crystal & space group & system & functional & result \\
\hline
alpha-MnAs & P63/mmc & - & r2SCAN+DMFT at 600 K with a fixed double counting & change in resistivity ρ on lowering the assumed scattering rate from Γ to Γ/10 2 %; S²σ (paramagnetic, DMFT, T = 600 K) 0.2 μW/(cm K²); DMFT electronic thermal conductivity κ_e at 600 K 7.97 W/m-K \\
LiFe2Ru6Al3 & Immm & double counting: fixed, bands: r2scan, kelvin: 600 & r2SCAN+DMFT at 600 K with a fixed double counting & change in resistivity ρ on lowering the assumed scattering rate from Γ to Γ/10 61 % \\